Crystal	Symmetry	System	Theory	Remark	Result
Ca2MgMoO6	P21/c	-	r2SCAN shifted to the HSE06 gap	-	onset of direct absorption at 1 per μm 4.06 eV; calculated onset above band gap 0.12 eV; onset of direct absorption at 10 per μm 4.23 eV; direct absorption at 589 nm 0.00 per μm; efficiency of an ideal solar cell 0.5 μm thick by direct absorption 0.0 %
KBaYSi2O7	P21/c	barium-site sodium	r2SCAN with HSE06 band edges	further charges may be stable	transition level above valence band (0/-1) 1.24 eV; transition level below conduction band (0/-1) 5.25 eV